r²SCAN+rVV10 predicts that C12H12F6N4Si in P-1 has an E_hull of 191 meV per atom, a cohesive energy Ec of 5.01 eV atom⁻¹ and a density of 1.89 g/cm3.
r²SCAN shifted to the HSE06 gap predicts that PbCrTeO6 in C2 has a calculated onset energy in excess of the band gap Eg of 0.06 eV, a threshold energy for direct absorption of 10 per micrometer of 1.94 eV, a direct contribution to the absorption coefficient at 589 nm of 3.4 per μm and a theoretical maximum power conversion efficiency of a 0.5 μm thick solar cell from direct absorption of 24.3 %.
r2SCAN predicts that CaC2 in R-3m has an energy offset between the first and second valence bands of 1.32 eV.
r²SCAN+rVV10 shifted to the HSE06 gap predicts that Cs4SrSn3Br12 in Im-3m has a direct contribution to the absorption coefficient at 589 nm of 2.7 per μm and a theoretical maximum power conversion efficiency of a 0.5 μm thick solar cell from direct absorption of 21.8 %.
r2SCAN gives Ba3Zn4 in Cmcm an unscreened Drude plasma energy of 2.41 eV, a lowest of the three principal unscreened plasma energies of 2.16 eV, a position of the lowest plasmon resonance of 9.34 eV, a localised surface plasmon Q factor (−ε1/ε2) for 633 nm light of 0.67, a total solar absorptance of an opaque surface of 38 % and a luminous transmittance of a 10 nm thick film of 38 %.
r²SCAN+D3(BJ)-ATM predicts that the (11-20) surface plane of Ti2AlC in R3m (7.6 Å thick film) has a density of states within about 0.2 eV of the Fermi energy of 0.725 states/eV per atom.
r2SCAN predicts that Ca2NiPt3Al4 in P-4m2 has a principal EFG component Vzz at the Ca site of 1.30 ×10²¹ V/m², a Ca quadrupolar asymmetry parameter ηQ of 0.14, an absolute value of the nuclear quadrupole coupling constant of calcium of 1.28 MHz, a max. NQR freq. (Ca) of 0.274 MHz, a principal EFG component Vzz at the Ni site of 1.49 ×10²¹ V/m² and a Ni quadrupolar asymmetry parameter ηQ of 0.00.
rVV10 predicts that TiZrVTe6 in Cm (+1.6% biaxial strain in the (001) plane, other dimensions held) has a magnetization M of 0.18 μB/atom.
r2SCAN gives Ba2TiVS6 in P-3m1 (remark: has imaginary modes) a frequency of the most unstable phonon mode of -156 cm^-1.
r2SCAN predicts that Sc5TeSe5 in C2/m has a volume of 22.9 Å³ per atom.
r2SCAN predicts that the (132) surface of MnFe5Al6 in Cmmm has a surface energy of 1.67 J/m^2.
HSE06 predicts that La2Pt4GaSb3 in P-4m2 has a calculated band gap of 0.00 eV.
r2SCAN predicts that B2 ScAl in Pm-3m has a Drude plasma frequency of 3.67 eV, a root-mean-square Fermi velocity of 5.25 ×10⁵ m/s and a bulk resistivity × electron mean free path of 19.6 ×10⁻¹⁶ Ω m².
r2SCAN predicts that SmBi2O4Br in P4/mmm has a Sm phonon band center of 136 cm^-1, a Bi phonon band center of 112 cm^-1, an O phonon band center of 385 cm^-1 and a Br phonon band center of 81 cm^-1.
r2SCAN gives cobalt replacing copper (CoCu) (site 2 of 2) in Y2Cu2Te in P-6m2 (1 out of 12) a substitution energy E_sub of 0.50 eV.
r2SCAN predicts that half-Heusler MnIrSb has a Drude plasma frequency of 4.93 eV, a root-mean-square Fermi velocity of 5.84 ×10⁵ m/s, a bulk resistivity × electron mean free path of 12.7 ×10⁻¹⁶ Ω m² and a spin polarisation of the current of 50 %.
PET-OMAD-S (machine-learned potential) gives Na5AgAs2S8 in Pm (+0.75% uniaxial strain along [010]) a volume of 25.5 Å³ per atom.
r2SCAN predicts that the (11-1) surface plane of SrCa3IrO6 in C2 (Ca2O termination above O, from the bulk band edges) has a CBM depth below vacuum of 2.86 eV.
HSE06 gives Rb2HfBr4F2 in C2/m a calculated smallest direct band-gap energy Eg,dir of 4.55 eV, a bandgap calculated with spin–orbit coupling (SOC) of 4.41 eV and a calculated direct band gap with SOC of 4.53 eV.
PBEsol gives Mg2AlBiO6 in R3 a calculated band gap of 1.57 eV.
HSE06 predicts that a neutral Rh interstitial in La4Rh3 in I-43d (28-atom cell, Rh-rich) (remark: doubtful: it includes the strain energy of another functional's geometry) has a formation energy of -0.05 eV.
r2SCAN predicts that the (110) surface of B20 CoGe in P213 (no spin) has a workfunction of 4.89 eV.
HSE06 predicts that K3Ba2UO6 in C2/m has a calculated smallest direct band-gap energy Eg,dir of 3.51 eV.
WC predicts that ordered Ta0.5Nb0.5As0.5P0.5 in Pmm2 has a density of states within about 0.2 eV of the Fermi energy of 0.095 states/eV per atom.
HSEsol predicts that the (010) surface of In2Ga2As3Sb in Cm (8.4 Å film) has a CBM depth below vacuum of 3.79 eV.
PBEsol gives H4PbNCl3 in R3 (under 8 GPa) a lowest optical phonon frequency at Γ (imaginary shown as negative) of 55.37 cm^-1, an average electronic part of the relative permittivity of 4.178 and a long-wavelength index of refraction (isotropic average) of 2.044.
r2SCAN gives MnPtCuZn in F-43m an unscreened Drude plasma energy of 5.16 eV, a position of the lowest plasmon resonance of 13.68 eV, a localised surface plasmon Q factor (−ε1/ε2) for 633 nm light of 0.22, a total solar absorptance of an opaque surface of 35 %, a luminous transmittance of a 10 nm thick film of 26 % and an avg. Im ε_inter for λ from 800 to 2500 nm of 44.
HSE06 predicts that Li2MnTiO4 in I-4m2 has a calculated band gap of 1.35 eV.
r2SCAN predicts that the (110) surface plane of CrAu4 in I4/m (Au termination above Au and Cr) has a Cr magnetic moment (topmost sites, within atomic spheres) of 3.75 μB.
r2SCAN gives Y2MgAu3Al4 in P-4m2 a DOS at EF with SOC of 0.41 per eV per atom.
r2SCAN gives BaTaO3 in Pm-3m an elastic constant C11 of 375 GPa, an elastic constant C12 of 107 GPa and an elastic constant C44 of 82.2 GPa.
r²SCAN+rVV10 with HSE06 band edges gives F-43m AlP(110) on I-42d CuAlS2(110), fit 2 (remark: not checked against measurements) a ΔEv (AlP relative to CuAlS2) of 0.29 eV and a ΔEc (AlP relative to CuAlS2) of -0.58 eV.